formula & symmetry & method & MFP above which phonons contribute half of κ$_L$ at 300 K from the Boltzmann transport equation with r²SCAN+U [nm] & r2SCAN+U BTE 4ph share of heat-carrying phonon scattering at T = 300 K [%] \\
\hline
Pr2NiZrO6 & P21/c & r²SCAN+U & 52.5 & 6.0 \\